Computed values

B1 LaBi; HSE06 + SOC; undoped conductivity over relaxation time (300 K): 82 ×10¹⁸ per Ω m s; undoped conductivity over relaxation time (600 K): 83 ×10¹⁸ per Ω m s; undoped conductivity over relaxation time (900 K): 86 ×10¹⁸ per Ω m s
Rb₂Se₂ (rubidium selenide) [P-62m]; r2SCAN + SOC (remark: The undoped crystal's own electrons and holes change the coefficient by 10 μV/K or more up to 10¹⁹ per cm³ at 900 K, and the second set's often at heavier doping and lower temperature too. Those values hang on the gap, and on giving electrons and holes the same relaxation time. r2SCAN usually makes a gap too narrow. HSE06 gives these bands a gap of 1.74 eV); undoped conductivity over relaxation time (a, 600 K): 4.3e-05 ×10¹⁸ per Ω m s; undoped conductivity over relaxation time (a, 900 K): 0.0021 ×10¹⁸ per Ω m s; undoped conductivity over relaxation time (c, 600 K): 0.00077 ×10¹⁸ per Ω m s; undoped conductivity over relaxation time (c, 900 K): 0.058 ×10¹⁸ per Ω m s
Bi₂Te₃ (bismuth telluride) [C2/m]; HSE06 + SOC; undoped conductivity over relaxation time (third, 300 K): 0.11 ×10¹⁸ per Ω m s; undoped conductivity over relaxation time (third, 600 K): 1.1 ×10¹⁸ per Ω m s; undoped conductivity over relaxation time (third, 900 K): 3.0 ×10¹⁸ per Ω m s
K₂NaGaP₂ (potassium sodium gallium phosphide) [Ibam]; r2SCAN + SOC; undoped conductivity over relaxation time (900 K): 0.00018 ×10¹⁸ per Ω m s
AgMg₂InTe₄ (silver magnesium indium telluride) [I-42m]; HSE06 + SOC; undoped conductivity over relaxation time (900 K): 5.9e-05 ×10¹⁸ per Ω m s
Cu2MgSnTe4 [I-4]; r2SCAN + SOC (remark: The undoped crystal's own electrons and holes change the coefficient by 10 μV/K or more up to 10¹⁹ per cm³ at 300 K, up to 10²⁰ at 600 K and up to 10²⁰ at 900 K, and the second set's often at heavier doping and lower temperature too. Those values, of which some even have their sign reversed, hang on the gap, and on giving electrons and holes the same relaxation time. r2SCAN usually makes a gap too narrow. HSE06 gives these bands a gap of 0.54 eV); undoped conductivity over relaxation time (300 K): 0.32 ×10¹⁸ per Ω m s; undoped conductivity over relaxation time (600 K): 1.9 ×10¹⁸ per Ω m s; undoped conductivity over relaxation time (900 K): 4.3 ×10¹⁸ per Ω m s
CdSe (cadmium selenide) [R3m]; HSE06 + SOC; undoped conductivity over relaxation time (900 K): 0.00067 ×10¹⁸ per Ω m s
CdZnSe₂ (cadmium zinc selenide) [Pmn2₁]; HSE06 + SOC; undoped conductivity over relaxation time (a, 900 K): 6.8e-05 ×10¹⁸ per Ω m s; undoped conductivity over relaxation time (b, 900 K): 5.9e-05 ×10¹⁸ per Ω m s; undoped conductivity over relaxation time (c, 900 K): 6.5e-05 ×10¹⁸ per Ω m s